Computed values

Task: estimate the DFT-r2SCAN result for Ti4PSe5 in C2/m.
Answer: avg. Im ε_inter for λ from 800 to 2500 nm 22

Q: What does DFT-r2SCAN give for Sr2AgAu6Ge in C2/m?
A: The avg. Im ε_inter for λ from 800 to 2500 nm is 38.

Q: What does DFT-r2SCAN give for scandium monogermanide in Cmcm?
A: The avg. Im ε_inter for λ from 800 to 2500 nm is 27.

Q: What does DFT-r2SCAN give for Sc3CSeF in P21/m?
A: The avg. Im ε_inter for λ from 800 to 2500 nm is 8.0.

Task: estimate the r2SCAN+rVV10 result for AuNb2Se6 in C2/m.
Answer: avg. Im ε_inter for λ from 800 to 2500 nm 10

Q: What does r2SCAN+rVV10 give for Ac2Ni2Se in R-3m?
A: The avg. Im ε_inter for λ from 800 to 2500 nm is 17.

Task: estimate the DFT-r2SCAN result for Pd5Se in C2/m.
Answer: avg. Im ε_inter for λ from 800 to 2500 nm 46

Task: estimate the DFT-r2SCAN result for V2PdGa in P4/mmm.
Answer: avg. Im ε_inter for λ from 800 to 2500 nm 29

Q: What does DFT-r2SCAN give for WRu5Ga4 in P4/mmm?
A: The avg. Im ε_inter for λ from 800 to 2500 nm is 25.

Task: estimate the DFT-r2SCAN result for ZrRuPdGa in I-4m2.
Answer: avg. Im ε_inter for λ from 800 to 2500 nm 19

Q: What does DFT-r2SCAN give for Sc5Al2 in R-3m?
A: The avg. Im ε_inter for λ from 800 to 2500 nm is 36.

Q: What does DFT-r2SCAN give for BaCu2Sb2 in I4/mmm?
A: The avg. Im ε_inter for λ from 800 to 2500 nm is 22.

Task: estimate the DFT-r2SCAN result for Ba6RhPdIn in P312.
Answer: avg. Im ε_inter for λ from 800 to 2500 nm 23

Task: estimate the DFT-r2SCAN result for YZrPt2 in P21/m.
Answer: avg. Im ε_inter for λ from 800 to 2500 nm 41

Q: What does DFT-r2SCAN give for Ca3Ni4B4N3 in I4/mmm?
A: The avg. Im ε_inter for λ from 800 to 2500 nm is 15.

Q: What does DFT-r2SCAN give for NbV2S in Cmcm?
A: The avg. Im ε_inter for λ from 800 to 2500 nm is 53.